First-principles data

At the r²SCAN+rVV10 level, In(110) on PdGa(100) shows an interfacial work of separation of 1.77 J/m2, a shortest interfacial contact distance of 2.69 Å and a work function difference (In minus PdGa) of -0.367 eV.
According to r²SCAN+rVV10, P63mc PbI2(0001) [4H polytype] on P-421m BaTe3(100), fit 2 has an interfacial work of separation of 0.187 J/m2, a shortest interfacial contact distance of 3.74 Å and a potential step due to the interface dipole of -0.141 eV.
According to r²SCAN+rVV10, P42/mnm MnF2(100) on F-43m CdTe(110) has an interfacial work of separation of 0.473 J/m2, a shortest interfacial contact distance of 2.35 Å and a potential step due to the interface dipole of 0.307 eV.
At the r²SCAN+rVV10 level, hexagonal NbN(10-10) on NbAs(103) shows an interfacial work of separation of 1.15 J/m2, a shortest interfacial contact distance of 1.93 Å and a work function difference (NbN minus NbAs) of 0.689 eV.
At the r²SCAN+rVV10 level, CaI2(0001) on GaAs(111)B, fit 2 shows an interfacial work of separation of 0.179 J/m2, a shortest interfacial contact distance of 3.04 Å and a potential step due to the interface dipole of -0.891 eV.
According to r²SCAN+rVV10, Pnma NdScO3(100) on R3m BaTiO3(11-20) has an interfacial work of separation of 2.77 J/m2, a shortest interfacial contact distance of 2.01 Å and a potential step due to the interface dipole of 0.08 eV.
At the r²SCAN+rVV10 level, the interface between Ba(110) and Ti2N(110) shows an interfacial work of separation of 1.73 J/m2, an adhesion work (no more than twice the surface energy of the metal) of 0.798 J/m2, a Young–Dupré contact angle of 0 ° and an interfacial spacing d of 2.34 Å.
According to r²SCAN+rVV10, ZrGe(010) on TiC(100) has an interfacial work of separation of 2.08 J/m2, a shortest interfacial contact distance of 2.06 Å and a work function difference (ZrGe minus TiC) of -1.07 eV.
At the r²SCAN+rVV10 level, P6/mmm YCu5(0001) on P-4m2 AlInAs2(001) [zincblende (100)] (remark: this method failed a lab check: work of separation) shows an interfacial work of separation of 1.62 J/m2.
At the r²SCAN+rVV10 level, AuSn(10-10) on CaZrO3(010) (remark: this method failed a lab check: work of separation) shows an interfacial work of separation of 0.773 J/m2.
According to r²SCAN+rVV10, Au(111) on WS2(0001) (remark: this method failed a lab check: work of separation) has an interfacial work of separation of 0.57 J/m2.
According to r²SCAN+rVV10, TiAl3(112) on HfB2(11-20) has an interfacial work of separation of 3.88 J/m2, a shortest interfacial contact distance of 2.25 Å and a work function difference (TiAl3 minus HfB2) of -0.328 eV.
At the r²SCAN+rVV10 level, Ir(001) on BiOCl(001) (matlockite structure) (remark: this method failed a lab check: a work of adhesion's change between two substrates) shows an interfacial work of separation of 0.65 J/m2, an adhesion work (no more than twice the surface energy of the metal) of 0.65 J/m2 and a Young–Dupré contact angle of 145 °.
According to r²SCAN+rVV10, I4/mmm Na3PaF8(110) on Fd-3m Si(110) has an interfacial work of separation of 0.668 J/m2, a shortest interfacial contact distance of 1.66 Å and a potential step due to the interface dipole of -1.15 eV.
According to r²SCAN+rVV10, P63mc ZnS(0001)A [4H polytype] on P41212 TeO2(110) has an interfacial work of separation of 0.953 J/m2, a shortest interfacial contact distance of 1.89 Å and a potential step due to the interface dipole of -0.0346 eV.
According to r²SCAN+rVV10, Pbcn W2C(010) on F-43m GaP(110) (remark: this method failed a lab check: work of separation) has an interfacial work of separation of 2.82 J/m2.
At the r²SCAN+rVV10 level, SrO(100) on SrTe(100) shows an interfacial work of separation of 0.428 J/m2, a shortest interfacial contact distance of 2.48 Å and a potential step due to the interface dipole of -1.11 eV.
According to r²SCAN+rVV10, LaFeO3(100) on Cu3TaS4(110) has an interfacial work of separation of 1.22 J/m2, a shortest interfacial contact distance of 1.94 Å and a potential step due to the interface dipole of -0.27 eV.
At the r²SCAN+rVV10 level, Im-3m Fe(100) on P4mm BaTiO3(100) (remark: this method failed a lab check: work of separation) shows an interfacial work of separation of 2.89 J/m2.
At the r²SCAN+rVV10 level, Cr(110) on RuB2(210) (ruthenium diboride structure) (remark: this method failed its lab check) shows an interfacial work of separation of 3.73 J/m2, an adhesion work (no more than twice the surface energy of the metal) of 3.73 J/m2 and a Young–Dupré contact angle of 79 °.
At the r²SCAN+rVV10 level, rhombohedral BaTiO3(11-20) on SiGe(110) shows an interfacial work of separation of 1.78 J/m2, a shortest interfacial contact distance of 1.70 Å and a potential step due to the interface dipole of -1.40 eV.
According to r²SCAN+rVV10, ThCl4(001) on Ba3P4(110) has an interfacial work of separation of 0.714 J/m2, a shortest interfacial contact distance of 2.67 Å and a potential step due to the interface dipole of 1.46 eV.
According to r²SCAN+rVV10, TmNiSb(100) on FeSi(100), fit 2 has an interfacial work of separation of 3.42 J/m2, a shortest interfacial contact distance of 2.20 Å and a potential step due to the interface dipole of -0.836 eV.
According to r²SCAN+rVV10, LaZn5(10-10) on tetragonal BaTiO3(110) (remark: this method failed a lab check: work of separation) has an interfacial work of separation of 2.26 J/m2.